{"formula": "In2NP", "sg": "P3m1", "xc": "SevenNet-l3i5 (machine-learned potential)", "cell volume (Z = 2) [Å³]": 165.6}
{"formula": "In3Al2As2Sb3", "sg": "R3m", "xc": "PBE+D3", "cell volume (hexagonal axes) [Å³]": 924.3, "number of formula units Z": 3}
{"formula": "Cs3Hg3P2", "sg": "R-3m", "xc": "r2SCAN", "cell volume (hexagonal axes, 24 atoms) [Å³]": 798.9}
{"formula": "VFe2Pd2Pt4", "sg": "Cm", "xc": "r2SCAN", "remark": "doubtful", "cell volume (18 atoms) [Å³]": 258.6, "volume per atom [Å³]": 14.36}
{"formula": "ZrPd2Zn", "sg": "P6_3/mmc", "xc": "r2SCAN+rVV10", "cell volume (Z = 2) [Å³]": 134.0}
{"formula": "TiTa2N3", "sg": "P-6m2", "xc": "MACE-MPA-0 (machine-learned potential)", "cell volume [Å³]": 63.27, "number of atoms in the cell": 6}
{"formula": "ZrTa", "sg": "P-3m1", "xc": "PET-OMat-S (machine-learned potential)", "cell volume (Z = 2) [Å³]": 82.87}
{"formula": "Ti3GaC", "sg": "Pm-3m", "xc": "rSCAN", "cell volume (5 atoms) [Å³]": 71.20}
{"formula": "Tl2LiIrCl6", "sg": "I4/m", "xc": "HSE12s", "cell volume [Å³]": 484.1, "number of atoms in the cell": 20, "volume per atom [Å³]": 24.21}
{"formula": "Cs2KMoBr3F3", "sg": "Fmm2", "xc": "HSEsol", "cell volume [Å³]": 1113, "number of atoms in the cell": 40}
{"formula": "Sr4IrO6", "sg": "R-3c", "xc": "r2SCAN", "cell volume (hexagonal axes, Z = 6) [Å³]": 977.5, "volume per atom [Å³]": 14.81}
{"formula": "La4O4Se3", "sg": "Amm2", "xc": "r2SCAN", "cell volume [Å³]": 466.2, "number of atoms in the cell": 22, "volume per atom [Å³]": 21.19}